r2SCAN+rVV10 with HSE06 band edges run on Ge2SeS in Pmc21, N on S's site (remark: further charges may be stable) finished: (-/0) charge transition level above the VBM = 0.31 eV, (-/0) charge transition level below the CBM = 1.24 eV